DFT results

We ran r2SCAN+rVV10 shifted to the HSE06 gap on GaBiSr2Se5 [#36] and found that its zero-frequency electronic refractive index is 2.77, its high-frequency dielectric constant is 7.67, its RI at 589 nm is 3.14, its optical birefringence (λ → ∞) is 0.085, its birefringence (λ = 589 nm) is 0.112 and its E_onset (direct absorption, α = 1/μm) is 2.14 eV. We ran PET-OMAD-S (machine-learned potential) on Ba4SbBiO [I4mm] and found that its lowest zone-center optical phonon frequency (negative if imaginary) is 42.90 1/cm, its κl,avg (300 K) is 0.949 W/m-K, its κph(300 K) perpendicular to the c axis is 1.071 W/m-K, its c-axis component of the lattice thermal conductivity tensor at 300 K is 0.705 W/m-K and its average lattice thermal conductivity of the isotopically pure crystal at 300 K is 0.950 W/m-K. We ran r²SCAN on Zn2CuCa2P3 [#194] and found that its maximum phonon wavenumber is 351 1/cm, its zone-center wavenumber νLO of the highest longitudinal mode is 336 1/cm, its centroid of the phonon DOS is 198 1/cm, its Debye temperature ΘD based on the mean phonon frequency ⟨ω⟩ is 379 K, its largest gap in the phonon spectrum is 0 1/cm and its vibrational zero-point energy is 36.7 meV atom⁻¹. We ran r²SCAN on HfAgRbS3 [#11] and found that its energy above the convex hull is 0.0 meV atom⁻¹, its atomization energy per atom is 4.52 eV atom⁻¹, its mass density is 5.26 g cm⁻³ and its ΔEf with SOC is -1.375 eV atom⁻¹. We ran r²SCAN on CeS2 (cerium disulfide) [#62] (at T = 600 K) and found that its median mean free path of heat-carrying phonons is 11 nm, its median speed of heat-carrying phonons is 2.5 km/s and its median relaxation time of heat-carrying phonons is 4.1 ps. When Tl2Nb4O11 [C2/c] is calculated with r2SCAN+rVV10, the magnetization M is 0.00 Bohr magnetons per atom. When a (100)-oriented surface of KGeNO [#29] (5.7 Å thick film) is calculated with HSE, the theoretical min. direct gap is 3.374 eV. We ran LDA on PdCeAs [#194] and found that its magnetization M is 0.32 Bohr magnetons per atom.